Calculated properties

1. C<sub>17</sub>H<sub>16</sub>O<sub>4</sub>S (No. 9): r2SCAN+rVV10 energy above the convex hull 206 meV atom⁻¹, E<sub>coh</sub> per atom 5.01 eV/atom, calculated density 1.43 g/cm3
2. La<sub>2</sub>Mo<sub>4</sub>O<sub>15</sub> (No. 14): DFT-PBEsol wavenumber of the lowest-lying optical phonon at the Brillouin zone centre (negative if imaginary) 39.35 cm-1
3. NiPdPt<sub>4</sub> (No. 123): DFT-r2SCAN occupation n_3d per Ni atom 8.7, centre of gravity of the occupied Ni 3d states with respect to the Fermi energy -2.28 eV, occupation n_4d per Pd atom 9.2, centre of gravity of the occupied Pd 4d states with respect to the Fermi energy -2.80 eV, occupation n_5d per Pt atom 9.0, centre of gravity of the occupied Pt 5d states with respect to the Fermi energy -3.34 eV
4. HfSe3 (P21/m): r2SCAN+rVV10 principal EFG component V<sub>zz</sub> at the Hf site 3.88 ×10²¹ V/m², electric field gradient asymmetry η at the hafnium nucleus 0.38, Hf quadrupolar coupling constant C<sub>Q</sub> (absolute value) 317 MHz, highest-frequency Hf NQR line 66.8 MHz
5. Sr<sub>2</sub>PoBr<sub>2</sub> (No. 164): r2SCAN+rVV10 principal EFG component V<sub>zz</sub> at the Br site -1.68 ×10²¹ V/m², electric field gradient asymmetry η at the bromine nucleus 0.00, Br quadrupolar coupling constant C<sub>Q</sub> (absolute value) 12.6 MHz, highest-frequency Br NQR line 6.28 MHz
6. Ca<sub>2</sub>ZnSi<sub>2</sub>O<sub>7</sub> (No. 113), conduction electrons: r2SCAN+SOC highest power factor normalised by the relaxation time at 300 K 2.9 ×10¹⁰ W/(m K² s), highest power factor normalised by the relaxation time at 600 K 7.9 ×10¹⁰ W/(m K² s), highest power factor normalised by the relaxation time at 900 K 14 ×10¹⁰ W/(m K² s)
7. I-42d MgGeP<sub>2</sub>(110) on an I-42d CuAlSe<sub>2</sub>(110) substrate, coincidence cell 3: r2SCAN+rVV10 (remark: this method missed its lab check) VBO (MgGeP<sub>2</sub> − CuAlSe<sub>2</sub>) -0.51 eV, CBO (MgGeP<sub>2</sub> − CuAlSe<sub>2</sub>) -0.35 eV
8. PtSe2 on PtTe2: r2SCAN+rVV10 E<sub>b</sub> 15.4 meV Å⁻², interlayer distance 3.52 angstrom, interface dipole (ID) 0.187 eV